First-principles data

When ZnCo (P-6m2, No. 187) is calculated with revPBE, the volume of the unit cell is 24.72 Å³ and the number of atoms in the cell is 2.